Computed values

Crystal  Symmetry  Case  Theory  Remark  Result
3R β-CuSCN  -  N on the S site (NS)  HSE06  -  transition level above valence band (0/-1) 0.70 eV; transition level below conduction band (0/-1) 2.72 eV
BeSeO3·H2O  P2_12_12_1, no. 19  Li dopant on a Be site (LiBe)  r2SCAN with HSE06 band edges  -  transition level above valence band (0/-1) 1.87 eV; transition level below conduction band (0/-1) 4.71 eV
Bi2O2Se  C2/c, no. 15  O on the Se site (OSe)  r2SCAN+rVV10 with HSE06 band edges  further charges may be stable  transition level above valence band (+2/0) 0.67 eV; transition level below conduction band (+2/0) 0.94 eV
Cu2MgSiTe4  I-42m  F on Te's site  r2SCAN+rVV10 with HSE06 band edges  -  transition level above valence band (+1/-1) 0.76 eV; transition level below conduction band (+1/-1) 0.81 eV
TlGeS2  Pnma, no. 62  F dopant on a S site (FS), Wyckoff 4c, x = 0.01, y = 0.25, z = 0.92  r2SCAN+rVV10 with HSE06 band edges  -  transition level above valence band (+1/-1) 1.22 eV; transition level below conduction band (+1/-1) 0.89 eV
C-type Sc2O3  -  Ta interstitial (Ta_i)  DD-RSH-CAM  -  transition level above valence band (+5/+4) 3.40 eV; transition level below conduction band (+5/+4) 3.88 eV; transition level above valence band (+4/+3) 4.01 eV; transition level below conduction band (+4/+3) 3.28 eV; transition level above valence band (+3/+2) 4.24 eV; transition level below conduction band (+3/+2) 3.05 eV
stannite ZnCu2SiTe4  -  Si on the Zn site (SiZn)  HSE06  -  transition level above valence band (+2/+1) 0.21 eV; transition level below conduction band (+2/+1) 0.93 eV; transition level above valence band (+1/0) 0.45 eV; transition level below conduction band (+1/0) 0.69 eV
GaAl4P5  Imm2  Si on Al's site, site 4d at 0 0.4 0  r2SCAN with HSE06 band edges  -  transition level above valence band (+1/0) 2.23 eV; transition level below conduction band (+1/0) 0.05 eV
romarchite (SnO)  -  In–vacancy complex (InSn–VO)  r2SCAN  -  transition level above valence band (+1/-1) 0.30 eV
HfZrO4  Pc  F on O's site next to interstitial H, an ordered alloy  PBE0  -  transition level above valence band (+2/0) 4.19 eV; transition level above valence band (0/-2) 5.46 eV
SnCu2BaS4  P3_121, no. 152  Cu vacancy (VCu)  DD-RSH-CAM  -  transition level above valence band (0/-1) 0.77 eV; transition level below conduction band (0/-1) 1.44 eV
o-HfO2  Pca2_1, no. 29  C dopant on a Hf site (CHf)  HSE06  further charges may be stable  transition level above valence band (+2/0) 0.90 eV; transition level below conduction band (+2/0) 5.18 eV; transition level above valence band (0/-2) 4.24 eV; transition level below conduction band (0/-2) 1.84 eV
Mg2HfO4  C2/m  Nb on Hf's site  DD-RSH-CAM  -  transition level above valence band (+1/0) 4.37 eV; transition level below conduction band (+1/0) 3.06 eV; transition level above valence band (0/-1) 5.93 eV; transition level below conduction band (0/-1) 1.50 eV
dolomite-type MgSnB2O6  -  B vacancy (VB)  HSE06  -  transition level above valence band (+2/+1) 1.03 eV; transition level below conduction band (+2/+1) 4.81 eV; transition level above valence band (+1/0) 2.97 eV; transition level below conduction band (+1/0) 2.88 eV; transition level above valence band (0/-1) 3.14 eV; transition level below conduction band (0/-1) 2.70 eV
Al2SnB2O6F2  I4_1/amd, no. 141  Cl dopant on an O site (ClO), site multiplicity 32, Wyckoff letter i, coordinates 0.1, 0.13, 0.72  HSE06  -  transition level above valence band (+1/0) 3.69 eV; transition level below conduction band (+1/0) 1.64 eV; transition level above valence band (0/-1) 3.74 eV; transition level below conduction band (0/-1) 1.59 eV
Na2Ta4O11  R-3c  O vacancy, site 36f at 0.03 0.28 0.53  HSE06  further charges may be stable  transition level above valence band (+2/+1) 4.22 eV; transition level below conduction band (+2/+1) 0.79 eV; transition level above valence band (+1/0) 4.47 eV; transition level below conduction band (+1/0) 0.54 eV
Ge2SeS  P2_1/m, no. 11  Ga dopant on a Ge site (GaGe), on the 2e position, fractional coordinates 0.36, 0.25, 0.88  HSE06  -  transition level above valence band (+1/0) 0.43 eV; transition level below conduction band (+1/0) 1.11 eV; transition level above valence band (0/-1) 0.51 eV; transition level below conduction band (0/-1) 1.03 eV
ZnAl2Se4  I-4  Se on Al's site, site 2b at 0 0 0.5  HSE06  -  transition level above valence band (-2/-3) 2.80 eV; transition level below conduction band (-2/-3) 0.50 eV
SnZn2Se4  I-4, no. 82  Se on the Zn site (SeZn), Wyckoff 2c, x = 0, y = 0.5, z = 0.25  DD-RSH-CAM  -  transition level above valence band (-1/-2) 1.84 eV; transition level below conduction band (-1/-2) 0.30 eV
SnNa2K3P3  Cmce, no. 64  Sn on the Na site (SnNa), Wyckoff position 8d at (0.24, 0, 0)  r2SCAN+rVV10 with HSE06 band edges  -  transition level above valence band (+3/+2) 0.40 eV; transition level below conduction band (+3/+2) 1.42 eV; transition level above valence band (+2/+1) 0.67 eV; transition level below conduction band (+2/+1) 1.15 eV; transition level above valence band (+1/0) 1.62 eV; transition level below conduction band (+1/0) 0.21 eV
SrCaSi  Pnma  interstitial Ca  DD-RSH-CAM  -  transition level above valence band (+2/+1) 0.78 eV; transition level below conduction band (+2/+1) 0.03 eV; transition level above valence band (+1/0) 0.81 eV; transition level below conduction band (+1/0) 0.00 eV
Nb2Ba4O9  P6_3/m, no. 176  Mo dopant on a Nb site (MoNb)  HSE06  -  transition level above valence band (+1/0) 3.39 eV; transition level below conduction band (+1/0) 1.77 eV; transition level above valence band (0/-1) 4.17 eV
WSeS  P-3m1  S on W's site  HSE06  -  transition level above valence band (0/-1) 0.86 eV; transition level below conduction band (0/-1) 0.53 eV
Cd2K3SbO6  C2/m, no. 12  Li dopant on a Cd site (LiCd)  r2SCAN with HSE06 band edges  further charges may be stable  transition level above valence band (0/-1) 0.99 eV; transition level below conduction band (0/-1) 2.33 eV